PBEsol run on FeGeTa (No. 62) finished: net moment = 0.00 μB per formula unit
r2SCAN run on AgCuTi2 (No. 129) finished: net moment = 0.00 μB per formula unit
r2SCAN0 run on B2CNi2Tm (No. 139) (remark: 4f moments left out) finished: net moment = 0.16 μB per formula unit
r2SCAN run on CoCrSi2 (No. 4) finished: net moment = 0.76 μB per formula unit
r2SCANh run on Mg4TiN4 (Cmcm) finished: net moment = 0.00 μB per formula unit
r2SCAN run on NiO2V (No. 11) finished: net moment = 1.0 μB per formula unit
r2SCAN run on Ti2MnCoIr2Ga2 (P-4m2) finished: net moment = 1.78 μB per formula unit
r2SCAN run on LaGaTeO6 (P-31c) finished: net moment = 0.00 μB per formula unit
r2SCAN run on Zn8Ga4TaSb3N16 (P-4) finished: net moment = 0.00 μB per formula unit
r2SCAN+U run on CrGaMgO4 (No. 91) finished: net moment = 0.00 μB per formula unit
r2SCAN+U+rVV10 run on Br2ITi (No. 38) finished: net moment = 0.00 μB per formula unit
r2SCAN run on CrO4W (No. 65) finished: net moment = 0.00 μB per formula unit
r2SCAN run on Dy4GeNi3 (No. 25) (remark: 4f moments left out) finished: net moment = 0.00 μB per formula unit
r2SCAN run on GePd7 (No. 225) finished: net moment = 0.00 μB per formula unit
r2SCAN run on O6Rh3Tl (No. 65) (remark: the magnetic order is undecided) finished: net moment = 0.00 μB per formula unit
HSEsol run on AlInSe2 (No. 140) finished: net moment = 0.00 μB per formula unit